## Nb₁₂Sn₃Te in Pmmm
r²SCAN results
Nb-4d N(EF) per eV per Nb atom: 1.21
Sn-5s N(EF) per eV per Sn atom: 0.028
Sn-5p N(EF) per eV per Sn atom: 0.24
Te-5s N(EF) per eV per Te atom: 0.019
Te-5p N(EF) per eV per Te atom: 0.080

## CuHg2InS4 in Pmn21
r²SCAN results
Cu-3d N(EF) per eV per Cu atom: 0.010
Hg-5d N(EF) per eV per Hg atom: 0.00
In-5s N(EF) per eV per In atom: 0.00
In-5p N(EF) per eV per In atom: 0.00
S-3p N(EF) per eV per S atom: 0.003

## Sc₄Ni₂RhGa in R3̄m
r²SCAN results
Sc-3d N(EF) per eV per Sc atom: 0.33
Ni-3d N(EF) per eV per Ni atom: 0.42
Rh-4d N(EF) per eV per Rh atom: 0.20
Ga-4s N(EF) per eV per Ga atom: 0.011
Ga-4p N(EF) per eV per Ga atom: 0.39

## Hf₂ZrPd₉ in P4/mmm
r²SCAN results
Hf-5d N(EF) per eV per Hf atom: 0.26
Zr-4d N(EF) per eV per Zr atom: 0.57
Pd-4d N(EF) per eV per Pd atom: 0.043

## Sr₂NiIrIn₄ in Amm2
r²SCAN results
Sr-4d N(EF) per eV per Sr atom: 0.34
Ni-3d N(EF) per eV per Ni atom: 0.40
Ir-5d N(EF) per eV per Ir atom: 0.56
In-5s N(EF) per eV per In atom: 0.050
In-5p N(EF) per eV per In atom: 0.42

## CoPdPt₂ in R3̄m
r²SCAN results
Co-3d N(EF) per eV per Co atom: 1.19
Pd-4d N(EF) per eV per Pd atom: 0.64
Pt-5d N(EF) per eV per Pt atom: 0.58

## Ag2Ga3Sn in Cmcm
r²SCAN results
Ag-4d N(EF) per eV per Ag atom: 0.068
Ga-4s N(EF) per eV per Ga atom: 0.095
Ga-4p N(EF) per eV per Ga atom: 0.33
Sn-5s N(EF) per eV per Sn atom: 0.059
Sn-5p N(EF) per eV per Sn atom: 0.43

## Pd₃PtCu₁₂ in P4/mmm
r²SCAN results
Pd-4d N(EF) per eV per Pd atom: 0.17
Pt-5d N(EF) per eV per Pt atom: 0.26
Cu-3d N(EF) per eV per Cu atom: 0.18

## Zr₆BiSb in Pm3̄
r²SCAN results
Zr-4d N(EF) per eV per Zr atom: 1.55
Bi-6s N(EF) per eV per Bi atom: 0.026
Bi-6p N(EF) per eV per Bi atom: 0.21
Sb-5s N(EF) per eV per Sb atom: 0.032
Sb-5p N(EF) per eV per Sb atom: 0.20

## MoPt₂GeSi₂ in Pmc2₁
r²SCAN results
Mo-4d N(EF) per eV per Mo atom: 0.45
Pt-5d N(EF) per eV per Pt atom: 0.13
Ge-4s N(EF) per eV per Ge atom: 0.031
Ge-4p N(EF) per eV per Ge atom: 0.10
Si-3p N(EF) per eV per Si atom: 0.12

## Mg₆Ni₇Al₁₆ in Fm3̄m
r²SCAN results
Ni-3d N(EF) per eV per Ni atom: 0.19
Al-3p N(EF) per eV per Al atom: 0.24

## Pd₂Cu₂Au₇ in Immm
r²SCAN results
Pd-4d N(EF) per eV per Pd atom: 0.35
Cu-3d N(EF) per eV per Cu atom: 0.11
Au-5d N(EF) per eV per Au atom: 0.091

## Ir₂B₃ in P6₃/mmc
r²SCAN results
Ir-5d N(EF) per eV per Ir atom: 0.31
B-2p N(EF) per eV per B atom: 0.10

## RbCdFe₂Cl₈ in C2/m
r2SCAN+U+rVV10 results
Cd-4d N(EF) per eV per Cd atom: 0.010
Fe-3d N(EF) per eV per Fe atom: 3.29
Cl-3p N(EF) per eV per Cl atom: 0.18

## Ca₃YPt₈ in R3m
r²SCAN results
Ca-3d N(EF) per eV per Ca atom: 0.39
Y-4d N(EF) per eV per Y atom: 1.03
Pt-5d N(EF) per eV per Pt atom: 0.67

## ScHf₂TiN₄ in P2/m
r²SCAN results
Sc-3d N(EF) per eV per Sc atom: 0.29
Hf-5d N(EF) per eV per Hf atom: 0.30
Ti-3d N(EF) per eV per Ti atom: 1.13
N-2p N(EF) per eV per N atom: 0.082

## Cs2Tl3OsO6 in C2/m
r²SCAN results
Tl-6s N(EF) per eV per Tl atom: 0.024
Tl-6p N(EF) per eV per Tl atom: 0.11
Os-5d N(EF) per eV per Os atom: 1.12
O-2p N(EF) per eV per O atom: 0.20

## ScMoSi in Pnma
r²SCAN results
Sc-3d N(EF) per eV per Sc atom: 0.57
Mo-4d N(EF) per eV per Mo atom: 0.70
Si-3p N(EF) per eV per Si atom: 0.11

## Sc₆Si₂SbSe₃ in C2/m
r²SCAN results
Sc-3d N(EF) per eV per Sc atom: 0.35
Si-3p N(EF) per eV per Si atom: 0.083
Sb-5s N(EF) per eV per Sb atom: 0.001
Sb-5p N(EF) per eV per Sb atom: 0.083
Se-4p N(EF) per eV per Se atom: 0.042

## BaAg₅ in F4̄3m
r²SCAN results
Ba-5d N(EF) per eV per Ba atom: 1.76
Ag-4d N(EF) per eV per Ag atom: 0.062

## rhombohedral Y₂Co₁₇
r²SCAN results
Y-4d N(EF) per eV per Y atom: 0.53
Co-3d N(EF) per eV per Co atom: 0.82

## La₄SnSbS₂ in P2/m
r2SCAN+rVV10 results
La-5d N(EF) per eV per La atom: 0.45
La-4f N(EF) per eV per La atom: 0.081
Sn-5s N(EF) per eV per Sn atom: 0.001
Sn-5p N(EF) per eV per Sn atom: 0.25
Sb-5s N(EF) per eV per Sb atom: 0.001
Sb-5p N(EF) per eV per Sb atom: 0.093

## Sc6BSe5 in C2/m
r²SCAN results
Sc-3d N(EF) per eV per Sc atom: 0.88
B-2p N(EF) per eV per B atom: 0.060
Se-4p N(EF) per eV per Se atom: 0.054

## Mg₃InSn₂ in C2/c
r²SCAN results
In-5s N(EF) per eV per In atom: 0.14
In-5p N(EF) per eV per In atom: 0.33
Sn-5s N(EF) per eV per Sn atom: 0.075
Sn-5p N(EF) per eV per Sn atom: 0.39